Computed values

Q: What does r2SCAN+rVV10 give for Ge45Te39Se16 glass (remark: a learned potential made the glass; its conductivities tend to be high)?
A: The Cahill-Pohl minimum thermal conductivity at 300 K is 0.31 W/(m K), the Cahill-Pohl minimum thermal conductivity at high temperature is 0.31 W/(m K), the longitudinal speed of sound is 2.56 km/s and the transverse speed of sound is 1.43 km/s.

Task: estimate the r2SCAN+rVV10 result for amorphous Ge15Sb13Te72 (remark: a learned potential made the glass; its conductivities tend to be high).
Answer: Cahill-Pohl minimum thermal conductivity at 300 K 0.24 W/(m K), Cahill-Pohl minimum thermal conductivity at high temperature 0.24 W/(m K), longitudinal speed of sound 2.25 km/s and transverse speed of sound 1.21 km/s

Q: What does r2SCAN+rVV10 give for (ZrO2)0.444(HfO2)0.321(Nb2O5)0.142(Al2O3)0.093 glass (remark: a learned potential made the glass)?
A: The Cahill-Pohl minimum thermal conductivity at 300 K is 1.0 W/(m K), the Cahill-Pohl minimum thermal conductivity at high temperature is 1.2 W/(m K), the longitudinal speed of sound is 5.50 km/s and the transverse speed of sound is 2.86 km/s.

Q: What does r2SCAN+rVV10 give for (TiO2)0.373(GeO2)0.321(HfO2)0.269(La2O3)0.036 glass (remark: a learned potential made the glass)?
A: The Cahill-Pohl minimum thermal conductivity at 300 K is 0.94 W/(m K), the Cahill-Pohl minimum thermal conductivity at high temperature is 1.0 W/(m K), the longitudinal speed of sound is 4.96 km/s and the transverse speed of sound is 2.63 km/s.

Task: estimate the r2SCAN+rVV10 result for amorphous Al69Y31 oxide (remark: a learned potential made the glass).
Answer: Cahill-Pohl minimum thermal conductivity at 300 K 1.2 W/(m K), Cahill-Pohl minimum thermal conductivity at high temperature 1.4 W/(m K), longitudinal speed of sound 6.47 km/s and transverse speed of sound 3.44 km/s

Q: What does r2SCAN+rVV10 give for (SiO2)0.83(P2O5)0.17 glass (remark: a learned potential made the glass)?
A: The Cahill-Pohl minimum thermal conductivity at 300 K is 1.0 W/(m K), the Cahill-Pohl minimum thermal conductivity at high temperature is 1.2 W/(m K), the longitudinal speed of sound is 5.64 km/s and the transverse speed of sound is 3.32 km/s.

Task: estimate the r2SCAN+rVV10 result for Ge23Sb31P7Se39 glass (remark: a learned potential made the glass; its conductivities tend to be high).
Answer: Cahill-Pohl minimum thermal conductivity at 300 K 0.34 W/(m K), Cahill-Pohl minimum thermal conductivity at high temperature 0.34 W/(m K), longitudinal speed of sound 2.71 km/s and transverse speed of sound 1.49 km/s

Task: estimate the r2SCAN+rVV10 result for amorphous Ge50As12Te38 (remark: a learned potential made the glass; its conductivities tend to be high).
Answer: Cahill-Pohl minimum thermal conductivity at 300 K 0.35 W/(m K), Cahill-Pohl minimum thermal conductivity at high temperature 0.36 W/(m K), longitudinal speed of sound 2.89 km/s and transverse speed of sound 1.61 km/s

Q: What does r2SCAN+rVV10 give for Si0.77Ca0.23O0.674N0.73 glass (remark: a learned potential made the glass)?
A: The Cahill-Pohl minimum thermal conductivity at 300 K is 1.3 W/(m K), the Cahill-Pohl minimum thermal conductivity at high temperature is 1.6 W/(m K), the longitudinal speed of sound is 7.37 km/s and the transverse speed of sound is 4.21 km/s.

Q: What does r2SCAN+rVV10 give for (In2O3)0.587(SiO2)0.413 glass (remark: a learned potential made the glass)?
A: The Cahill-Pohl minimum thermal conductivity at 300 K is 0.91 W/(m K), the Cahill-Pohl minimum thermal conductivity at high temperature is 1.0 W/(m K), the longitudinal speed of sound is 5.01 km/s and the transverse speed of sound is 2.52 km/s.

Q: What does r2SCAN+rVV10 give for (HfO2)0.913(Al2O3)0.087 glass (remark: a learned potential made the glass)?
A: The Cahill-Pohl minimum thermal conductivity at 300 K is 1.0 W/(m K), the Cahill-Pohl minimum thermal conductivity at high temperature is 1.1 W/(m K), the longitudinal speed of sound is 5.19 km/s and the transverse speed of sound is 2.70 km/s.

Task: estimate the r2SCAN+rVV10 result for (In2O3)0.57(Ga2O3)0.33(Al2O3)0.1 glass (remark: a learned potential made the glass).
Answer: Cahill-Pohl minimum thermal conductivity at 300 K 0.95 W/(m K), Cahill-Pohl minimum thermal conductivity at high temperature 1.1 W/(m K), longitudinal speed of sound 5.10 km/s and transverse speed of sound 2.63 km/s

Q: What does r2SCAN+rVV10 give for Sb41Se59 glass (remark: a learned potential made the glass; its conductivities tend to be high)?
A: The Cahill-Pohl minimum thermal conductivity at 300 K is 0.26 W/(m K), the Cahill-Pohl minimum thermal conductivity at high temperature is 0.26 W/(m K), the longitudinal speed of sound is 2.23 km/s and the transverse speed of sound is 1.21 km/s.

Q: What does r2SCAN+rVV10 give for (In2O3)0.566(Ga2O3)0.204(HfO2)0.23 glass (remark: a learned potential made the glass)?
A: The Cahill-Pohl minimum thermal conductivity at 300 K is 0.90 W/(m K), the Cahill-Pohl minimum thermal conductivity at high temperature is 1.0 W/(m K), the longitudinal speed of sound is 4.95 km/s and the transverse speed of sound is 2.49 km/s.

Q: What does r2SCAN+rVV10 give for (ZnO)0.71(In2O3)0.155(Ga2O3)0.135 glass (remark: a learned potential made the glass)?
A: The Cahill-Pohl minimum thermal conductivity at 300 K is 0.92 W/(m K), the Cahill-Pohl minimum thermal conductivity at high temperature is 1.0 W/(m K), the longitudinal speed of sound is 4.92 km/s and the transverse speed of sound is 2.51 km/s.

Q: What does r2SCAN+rVV10 give for amorphous Zr91La9 oxide (remark: a learned potential made the glass)?
A: The Cahill-Pohl minimum thermal conductivity at 300 K is 1.0 W/(m K), the Cahill-Pohl minimum thermal conductivity at high temperature is 1.2 W/(m K), the longitudinal speed of sound is 5.84 km/s and the transverse speed of sound is 2.95 km/s.

Task: estimate the r2SCAN+rVV10 result for Ge46As5Sb19Te30 glass (remark: a learned potential made the glass; its conductivities tend to be high).
Answer: Cahill-Pohl minimum thermal conductivity at 300 K 0.35 W/(m K), Cahill-Pohl minimum thermal conductivity at high temperature 0.36 W/(m K), longitudinal speed of sound 2.85 km/s and transverse speed of sound 1.61 km/s

Task: estimate the r2SCAN+rVV10 result for (HfO2)0.804(TiO2)0.138(La2O3)0.058 glass (remark: a learned potential made the glass).
Answer: Cahill-Pohl minimum thermal conductivity at 300 K 0.92 W/(m K), Cahill-Pohl minimum thermal conductivity at high temperature 1.0 W/(m K), longitudinal speed of sound 4.92 km/s and transverse speed of sound 2.49 km/s

Q: What does r2SCAN+rVV10 give for (Ta2O5)0.468(Y2O3)0.333(SiO2)0.198 glass (remark: a learned potential made the glass)?
A: The Cahill-Pohl minimum thermal conductivity at 300 K is 0.86 W/(m K), the Cahill-Pohl minimum thermal conductivity at high temperature is 0.95 W/(m K), the longitudinal speed of sound is 4.70 km/s and the transverse speed of sound is 2.47 km/s.

Q: What does r2SCAN+rVV10 give for In13Sb55Se32 glass (remark: a learned potential made the glass; its conductivities tend to be high)?
A: The Cahill-Pohl minimum thermal conductivity at 300 K is 0.32 W/(m K), the Cahill-Pohl minimum thermal conductivity at high temperature is 0.32 W/(m K), the longitudinal speed of sound is 2.65 km/s and the transverse speed of sound is 1.48 km/s.

Task: estimate the r2SCAN+rVV10 result for Ge20Sb14Se66 glass (remark: a learned potential made the glass; its conductivities tend to be high).
Answer: Cahill-Pohl minimum thermal conductivity at 300 K 0.25 W/(m K), Cahill-Pohl minimum thermal conductivity at high temperature 0.25 W/(m K), longitudinal speed of sound 2.16 km/s and transverse speed of sound 1.15 km/s

Task: estimate the r2SCAN+rVV10 result for Si10B75N15 glass (at.%, 2.356 g/cc) (remark: a learned potential made the glass).
Answer: Cahill-Pohl minimum thermal conductivity at 300 K 1.8 W/(m K), Cahill-Pohl minimum thermal conductivity at high temperature 3.2 W/(m K), longitudinal speed of sound 11.2 km/s and transverse speed of sound 6.94 km/s

Q: What does r2SCAN+rVV10 give for Si64N36 glass (at.%, 2.281 g/cc) (remark: a learned potential made the glass)?
A: The Cahill-Pohl minimum thermal conductivity at 300 K is 1.2 W/(m K), the Cahill-Pohl minimum thermal conductivity at high temperature is 1.5 W/(m K), the longitudinal speed of sound is 8.06 km/s and the transverse speed of sound is 4.89 km/s.

Task: estimate the r2SCAN+rVV10 result for amorphous As17Ag10S73 (remark: a learned potential made the glass; its conductivities tend to be high).
Answer: Cahill-Pohl minimum thermal conductivity at 300 K 0.37 W/(m K), Cahill-Pohl minimum thermal conductivity at high temperature 0.38 W/(m K), longitudinal speed of sound 2.84 km/s and transverse speed of sound 1.47 km/s